First-principles data

- Al$_3$B$_3$Sb$_4$As$_2$ in P3m1, #156: SG4 cell volume 254.3 Å³, number of atoms in the cell 12
- V$_3$HfN$_4$ in P4/mmm, #123: GGA-PBEsol cell volume (Z = 1) 75.66 Å³
- Pt$_2$Sn$_2$TaSe$_{10}$ in C2/m, #12: rev-vdW-DF2 cell volume 704.8 Å³, number of formula units Z 2, volume per atom 23.49 Å³
- ScAuSe$_2$ in P3m1, #156: PW91 (remark: doubtful: it relaxed to a cell whose proportions differ from the given one's by over 8%) cell volume 111.5 Å³, number of formula units Z 1
- SnGe in Amm2, #38: PET-OMAD-S (machine-learned potential) cell volume 363.2 Å³, number of atoms in the cell 16
- Rb6O in C2/m: optB86b-vdW cell volume 840.6 Å³, number of atoms in the cell 14
- InTiCl$_6$ in R-3, #148: GGA-PBEsol cell volume (hexagonal axes, Z = 3) 558.5 Å³, volume per atom 23.27 Å³
- FeBrCl in Pmm2, #25: r2SCAN+rVV10 cell volume 78.75 Å³, number of atoms in the cell 3
- ErLi$_2$RbBr$_4$Cl$_2$ in C2, #5: r2SCAN+rVV10 cell volume 619.8 Å³, number of atoms in the cell 20, volume per atom 30.99 Å³
- CuCrF6 in R-3: r2SCAN+U cell volume (hexagonal axes, Z = 3) 265.4 Å³
- AlLaH$_6$ in R-3m, #166: r²SCAN cell volume (hexagonal axes, Z = 3) 232.1 Å³
- AlRuMo in I4mm, #107: r²SCAN cell volume (6 atoms) 85.05 Å³
- Ca$_2$Si$_3$O$_8$ in P2$_1$/c, #14: r²SCAN cell volume (52 atoms) 685.9 Å³, volume per atom 13.19 Å³
- V$_2$Mg$_6$O$_9$ in R-3, #148: r²SCAN cell volume (hexagonal axes) 495.7 Å³, number of formula units Z 3, volume per atom 9.720 Å³
- RuTaSe$_4$ in P2$_1$/c, #14: MACE-MPA-0 (machine-learned potential) cell volume 237.1 Å³, number of atoms in the cell 12
- PdCs$_2$F$_3$Cl in Amm2, #38: PET-MAD-S 1.6 (machine-learned potential) cell volume (14 atoms) 362.9 Å³
- Mo$_2$Ni in Fm-3m, #225: PET-OMat-S (machine-learned potential) cell volume (Z = 4) 189.2 Å³
- TiSnSr$_2$O$_6$ in P4/mmm, #123: GGA-PBEsol cell volume 126.4 Å³, number of formula units Z 1
- Ca6Ni2PdIn3 in Cmmm: r²SCAN cell volume 579.7 Å³, number of atoms in the cell 24
- BiTlO$_4$ in P2$_1$/c, #14: r²SCAN cell volume (Z = 2) 171.0 Å³
- Al$_4$Au$_3$AgO$_8$ in R-3m, #166: GGA-PBEsol cell volume (hexagonal axes, Z = 3) 530.0 Å³
- MoRuF$_6$ in R-3, #148: r2SCAN+rVV10 cell volume (hexagonal axes) 302.4 Å³, number of atoms in the cell 24
- pyrite-type SnO2 in Pa-3: r²SCAN cell volume (12 atoms) 132.7 Å³
- CoPt$_3$O$_4$ in Cc, #9: PBE+U cell volume 388.8 Å³, number of formula units Z 4